## tetragonal ScPt2Cu (I4/mmm)
r²SCAN+SOC results
cell volume (8 atoms): 121.5 Å³
volume per atom: 15.19 Å³

## monoclinic Mg6SeS5 (Pm)
MS1 results
conventional cell volume: 280.7 Å³
number of atoms in the cell: 12
volume per atom: 23.39 Å³